DFT-r2SCAN predicts that intermetallic YFeAl [Imma] has a volume per atom of 18.7 Å^3/atom.
DFT-r2SCAN gives Cu5Si2S [R-3m] a volume per atom of 14.3 Å^3/atom.